Formula; Symmetry; Case; Method; Computed band gap E_g [eV]
Li3Pt2Sb2; P-4m2; no spin; r2SCAN; 0.00
CLi; #71; at 2 GPa; LDA; 2.97
half-Heusler GeNiTi; -; -; GW (G0W0 from PBE); 0.97
K2O12W3Zn2; #1; -; r2SCAN; 4.55
double half-Heusler FeNiSb2Ti2; -; -; HSE06; 1.05
YZr; #221; -; PBE; 0.00
InNa3S4Si; #4; -; r2SCAN; 2.61
C2Ca; #139; -; GW (G0W0 from PBE); 2.99